First-principles data

## CuInSe2 in P63/mmc
r2SCAN+D4 results
volume of the unit cell: 208.4 Å³
number of atoms in the cell: 8